[r2SCAN+rVV10] amorphous Ta12.6Al12Ti8.6O66.8 (remark: a learned potential made the glass; this method failed its lab check; its conductivities tend to be low): thermal conductivity at 300 K from Allen-Feldman theory = 0.855 W/(m K), thermal diffusivity (300 K) = 0.365 mm²/s
[r²SCAN] LiSr3Be3(BO3)3F4 [R3m]: shear modulus μ = 33.7 GPa, elastic modulus = 87.6 GPa, Poisson ratio = 0.30, calculated density = 3.48 g/cc, inverse volume compressibility = 70.9 GPa, A_U = 0.73